DFT results

With r2SCAN+SOC, we obtain for tetragonal Ni$_4$RhPt$_5$ (P4/mmm, tetragonal) a magnetocrystalline anisotropy field μ₀H_A of 16 T, a magnetic hardness parameter κ of 3.76, an upper limit of the energy product of 66 kJ/m³ and a magnetic polarization J (spin only) of 0.57 T.
Calculations on tetragonal NiPdPtZn (I-4m2, tetragonal) with r2SCAN+SOC yield a magnetocrystalline anisotropy field μ₀H_A of 16 T, a magnetic hardness parameter κ of 5.42, an upper limit of the energy product of 16 kJ/m³ and a magnetic polarization J (spin only) of 0.28 T.